First-principles data

r²SCAN run on Tm₂YbS₄ in Pnma (remark: 4f levels left out) finished: Fermi-level DOS including spin-orbit effects = 0.65 per eV per atom
r²SCAN run on LiLa₃SnS₇ in P6₃ finished: energy above the convex hull = 0.0 meV atom⁻¹, cohesion energy = 5.03 eV atom⁻¹, mass density = 4.51 g cm⁻³, formation enthalpy with spin-orbit coupling = -1.925 eV atom⁻¹ [lab value: density 4.631 g/cm³ (hexagonal, calculated from X-ray cell)]
r2SCAN+rVV10 run on MgCdTe2 in P-4m2, (100) surface, ending in CdTe over MgTe, from the bulk band edges finished: CBM depth below vacuum = 3.93 eV
r²SCAN run on CaAl₂ON₂(310) in Cmc2₁ finished: surface energy σ = 1.64 J m-2
r2SCAN+rVV10 run on C₁₀H₈AgN₂O₁₀V₄ in P-1 finished: saturation magnetic polarisation Js = 0.030 T, spin polarisation P(EF) = 100 %
r²SCAN run on MnFeRhSi in F-43m finished: single-crystal elastic constant C11 = 265 GPa, single-crystal elastic constant C12 = 143 GPa, single-crystal elastic constant C44 = 121 GPa
r2SCAN+rVV10 with HSE06 band edges run on YMgAlSe₄ in Imma, magnesium antisite on the yttrium site (remark: further charges may be stable) finished: ZPL position for electron capture by a center of charge 0 = 0.99 eV, relaxation energy for electron capture in charge state 0 = 0.67 eV, average vibrational quantum for electron capture by a centre of charge 0 = 24 meV, lower bound on the electron–phonon coupling strength (Huang–Rhys S) for electron capture at defect charge 0 = 27.4, classical NMP barrier (e⁻ capture, initial charge state 0) = 0.04 eV
r²SCAN run on SrCa₃Sn₄O₁₂ in Pm finished: electron effective mass = 0.41 m_0